First-principles data

Compound  Symmetry  Functional  Result
ZrSe2S  P21/m, #11  r²SCAN+rVV10  unit cell volume (8 atoms) 182.0 Å³
AgHg2InTeSe3  Cm  PBEsol  unit cell volume 470.4 Å³; number of formula units Z 2; volume per atom 29.40 Å³